NaLiS (space group P4/nmm) / HSE06 / conventional cell volume (Z = 2): 104.7 Å³
SnIrS (space group P21/c) / PBEsol / conventional cell volume: 222.4 Å³ / number of atoms in the cell: 12
Ag3In (space group I4/mmm) / AM05 / conventional cell volume: 142.2 Å³ / number of formula units Z: 2 / volume per atom: 17.77 Å³
ordered Ge0.5Sn0.5O2 (space group Pmn21) / LDA / conventional cell volume (12 atoms): 124.5 Å³ / volume per atom: 10.37 Å³
CdI2-type TiCl2 (space group P-3m1) / LAK (remark: it relaxed far from the starting structure) / conventional cell volume (Z = 1): 69.84 Å³ / volume per atom: 23.28 Å³
Fe5Zn2Al (space group I4/mmm) / r2SCAN / conventional cell volume: 198.1 Å³ / number of formula units Z: 2 / volume per atom: 12.38 Å³
HfSi2N4 (space group P21/m) / PBEsol / conventional cell volume: 171.1 Å³ / number of formula units Z: 2
HfAg5 (space group P4/mmm) / r2SCAN / conventional cell volume (Z = 1): 107.8 Å³ / volume per atom: 17.96 Å³
Ag2BeSnS4 (space group I-42m) / r2SCAN / conventional cell volume (Z = 2): 338.4 Å³ / volume per atom: 21.15 Å³
Sc2RuPd (space group P4/mmm) / HSE06 / conventional cell volume (4 atoms): 67.99 Å³ / volume per atom: 17.00 Å³
Co3IrSi4 (space group R3) / PBEsol / conventional cell volume (hexagonal axes): 273.0 Å³ / number of formula units Z: 3
Cd2Sn2PAs3 (space group C2) / PBEsol / conventional cell volume: 434.9 Å³ / number of formula units Z: 2
ordered Hg0.25Zn0.75Se0.75Te0.25 (space group P3m1) / PET-OMat-S (machine-learned potential) / conventional cell volume: 213.3 Å³ / number of atoms in the cell: 8 / volume per atom: 26.66 Å³
Cd2SSe (space group P4/mmm) / PBE / conventional cell volume: 89.26 Å³ / number of formula units Z: 1
BaMnZnP2 (space group P4/nmm) / r2SCAN / conventional cell volume: 213.0 Å³ / number of formula units Z: 2 / volume per atom: 21.30 Å³
SrCa2O3 (space group P-3m1) / r2SCAN / conventional cell volume: 89.91 Å³ / number of atoms in the cell: 6
La3Cu3Si (space group C2/m) / r2SCAN / conventional cell volume (Z = 4): 666.7 Å³
MnF2 (space group P-31m) / r²SCANh / conventional cell volume: 114.2 Å³ / number of atoms in the cell: 9
Ga15IrSe40 (space group P1) / r²SCAN+rVV10 / conventional cell volume (Z = 1): 1431 Å³
VMo2N3 (space group R32) / revTPSS / conventional cell volume (hexagonal axes): 172.9 Å³ / number of formula units Z: 3
La4Cu3RhO12 (space group P-1) / r2SCAN / conventional cell volume: 237.4 Å³ / number of formula units Z: 1
BeCu2GeS4 (space group Fmm2) / SevenNet-0 (machine-learned potential) / conventional cell volume: 558.8 Å³ / number of formula units Z: 4
Co3Al2O8 (space group R-3m) / r2SCAN / conventional cell volume (hexagonal axes, Z = 3): 360.0 Å³
Zr2NbVN4 (space group Pmm2) / PBEsol / conventional cell volume (Z = 1): 85.30 Å³